DFT results

Compound & Space group & Theory & Result \\
\hline
Hf2ZrNi3PdAs4 & Cm & DFT-HSE06 & unit cell volume (22 atoms) 391.8 Å³ \\
VPt3 & Pmmn & DFT-PBEsol & unit cell volume (Z = 2) 115.1 Å³ \\
TlAgTe2 & I-4m2 & vdW-DF-cx & volume of the unit cell (Z = 2) 224.1 Å³; volume per atom 28.01 Å³ \\
TiNb3Al4 & Pm & r²SCAN-L & unit cell volume (Z = 1) 131.9 Å³ \\
AgI & P6_3/mmc & r²SCAN+rVV10 & cell volume V 113.1 Å³; number of atoms in the cell 4 \\
Th2NBiO & I-4m2 & OFR2 & volume of the conventional unit cell 211.8 Å³; number of formula units Z 2 \\
Ga5AlAs6 & C222 & DFT-PBE & volume of the unit cell 574.1 Å³; number of atoms in the cell 24 \\
orthorhombic SiS2 & Ibam & DFT-PBEsol & unit cell volume (Z = 4) 313.8 Å³ \\
Ti3P & I-4 & DFT-r2SCAN & unit-cell volume (32 atoms) 491.2 Å³ \\
CeNi2B2C & I4/mmm & r²SCAN-L & volume of the conventional unit cell 134.3 Å³; number of atoms in the cell 12 \\
Mg2CdGeS4 & Cm & r²SCAN+rVV10 & unit-cell volume (16 atoms) 301.4 Å³ \\
In6Al2Sb3As5 & R3m & SOGGA & volume of the unit cell (hexagonal axes) 1387 Å³; number of formula units Z 3 \\
Rb2Rh2NpS6 & C2/m & DFT-r2SCAN & conventional cell volume (Z = 2) 531.3 Å³; volume per atom 24.15 Å³ \\
LaNi & Cmcm & DFT-r2SCAN & cell volume (Z = 4) 181.9 Å³ \\
Cs3RbCu2As2 & Pm & DFT-PBEsol & unit cell volume (8 atoms) 259.6 Å³ \\
K3Ta2SbO9 & P-3m1 & r²SCAN+D3(BJ)-ATM & volume of the conventional unit cell 188.0 Å³; number of formula units Z 1 \\